We ran r2SCAN+rVV10 on C18H24CuN12O10V2 in #2 and found that its cell volume is 661.3 Å³ and its number of atoms in the cell is 67. When scheelite O4SrW is calculated with rVV10, the cell volume is 359.0 Å³ and the number of atoms in the cell is 24. We ran PBEsol on the lead cadmium tin telluride PbCdSnTe3 in #8 and found that its cell volume is 731.4 Å³, its number of formula units Z is 4 and its volume per atom is 30.47 Å³. When the platinum silver oxide Pt3AgO in #6 is calculated with r2SCAN, the cell volume (40 atoms) is 592.8 Å³ and the volume per atom is 14.82 Å³. When Ba8CuO24W3Y4 in #139 is calculated with r2SCAN, the cell volume is 1198 Å³, the number of formula units Z is 2 and the volume per atom is 14.97 Å³. When orthorhombic S2Si in #72 is calculated with rev-vdW-DF2 (remark: doubtful: it relaxed to a cell whose proportions differ from the given one's by over 8%), the cell volume is 289.2 Å³ and the number of atoms in the cell is 12. We ran r2SCAN on the cobalt niobium oxide CoNbO4 in #12 and found that its cell volume (Z = 4) is 281.3 Å³ and its volume per atom is 11.72 Å³. When Sc5S7 in P-1 is calculated with r2SCAN, the cell volume (Z = 1) is 246.6 Å³. When the mercury magnesium zinc selenide Hg2MgZnSe4 in #40 is calculated with PET-MAD-S 1.6 (machine-learned potential), the cell volume is 863.4 Å³ and the number of formula units Z is 4. We ran r2SCAN on the potassium sodium beryllium phosphide K2Na2BeP2 in #166 and found that its cell volume (hexagonal axes) is 584.9 Å³ and its number of formula units Z is 3. We ran PBEsol on the strontium magnesium zinc silicide SrMgZnSi2 in #129 and found that its cell volume is 202.8 Å³ and its number of atoms in the cell is 10. We ran PBEsol on the Fe-Co-Cu compound Fe2CoCu in #47 and found that its cell volume (4 atoms) is 43.83 Å³. We ran PET-MAD-S 1.6 (machine-learned potential) on pyrochlore Ge2O7Y2 and found that its cell volume is 975.3 Å³ and its number of atoms in the cell is 88. When the hafnium zirconium tin carbide HfZrSnC in #186 is calculated with PBEsol, the cell volume is 138.2 Å³ and the number of atoms in the cell is 8. We ran Stillinger-Weber (force field) on Hg4SSeTe2 in #39 and found that its cell volume is 957.4 Å³, its number of formula units Z is 4 and its volume per atom is 29.92 Å³. We ran rVV10 on BN in Fmm2 and found that its cell volume is 73.36 Å³ and its number of formula units Z is 4.